Simulation summary

C6H8B2O4 (P-1)
functional: r²SCAN+rVV10
nearest neighbours (H–O): 0.98 Å
nearest neighbours (C–H): 1.08 Å
nearest neighbours (B–O): 1.37 Å
nearest neighbours (C–C): 1.39 Å